According to r²SCAN, BaCaPd4In2 (space group P-6m2) has a 400–700 nm absorption cross section per volume of a sphere in water in the small-particle limit of 31 μm²/μm³ and a 700–1350 nm absorption cross section per volume of a sphere in water in the small-particle limit of 6.3 μm²/μm³.
According to r²SCAN, ScTa4B6 (space group Cmmm) has a DOS at the Fermi level (SOC included) of 0.17 per eV per atom and an E_coh (SOC) of 7.37 eV/atom.
According to r2SCAN+rVV10, TaO2 (100) on Ti3Al (0001) has a work of interfacial separation of 3.47 J/m2, a minimum interfacial distance of 2.01 Å and a work function difference (TaO2 minus Ti3Al) of -0.0715 eV.
At the r²SCAN level, Ba2SrIn3 (space group Cmmm) shows a Ba 5p orbital occupancy per atom of 6.0, a normalized first moment of the occupied Ba 5p projected density of states about E_F of -14.07 eV, an In 5s orbital occupancy per atom of 1.7, a normalized first moment of the occupied In 5s projected density of states about E_F of -5.03 eV, an In 5p orbital occupancy per atom of 2.6 and a normalized first moment of the occupied In 5p projected density of states about E_F of -1.06 eV.